Simulation summary

Q: What does HSE06+D3 give for Mg2TeI2 in R3m?
A: The total magnetic moment per formula unit is 0.00 μB.

Task: estimate the DFT (PBEsol) result for LiNiIrH7 in R3m.
Answer: total magnetic moment per formula unit 0.00 μB

Task: estimate the r2SCAN meta-GGA result for Cu3TiS4 in P-43m.
Answer: net moment per formula unit 0.75 μB

Task: estimate the DFT (PBEsol) result for Na4LiRuO4 in C2 (remark: another spin order may be lower).
Answer: total magnetic moment 3.0 μB/formula unit

Q: What does r2SCAN+rVV10 give for FeGa2S5 in Pmn2_1?
A: The M_tot is 0.00 μB per formula unit.

Task: estimate the LAK result for vanadium dioxide (VO2) in C2/m.
Answer: net magnetic moment 1.00 μB per formula unit

Task: estimate the r2SCAN meta-GGA result for Hf2AlC MAX phase.
Answer: magnetic moment per formula unit 0.00 μB

Task: estimate the r2SCAN meta-GGA result for YReSi in Pnma.
Answer: magnetic moment per formula unit 0.00 μB

Task: estimate the SCAN result for CrMnTe2 in R3m (remark: another spin order may be lower).
Answer: magnetic moment 9.0 μB per formula unit

Q: What does optB86b-vdW give for Sc2CBr2 in P-3m1?
A: The magnetic moment is 0.00 μB/formula unit.

Task: estimate the optB88-vdW result for copper(II) hexafluorotitanate (CuTiF6) in I4/m (remark: another spin order may be lower).
Answer: net magnetic moment 1.00 μB per formula unit

Q: What does r2SCAN+U+rVV10 give for Tl3MoCl5 in Pc?
A: The magnetic moment is 0.00 μB/formula unit.

Task: estimate the r2SCAN meta-GGA result for YIn4GaN6 in Pmc2_1.
Answer: magnetic moment 0.00 μB per formula unit

Q: What does rev-vdW-DF2 give for Zr2B2Bi in R-3m?
A: The magnetic moment is 0.00 μB/formula unit.

Task: estimate the BLYP result for dicobalt boride (Co2B) in I4/mcm.
Answer: net moment per formula unit 2.14 μB

Q: What does DFT (PBE) give for Sc3Ti2GeSi2 in Cmcm?
A: The total spin moment per formula unit is 0.00 μB.